{"formula": "La3IrAl3Si2", "sg": "P-62m", "xc": "r2SCAN", "bulk elastic modulus [GPa]": 83}
{"formula": "Ba2TeSe2", "sg": "I4/mmm", "case": "Se-site Sb, growth conditions giving the lowest defect formation energy", "xc": "r²SCAN+rVV10 with HSE06 band edges", "remark": "further charges may be stable", "formation energy with the Fermi level at midgap [eV]": 2.69}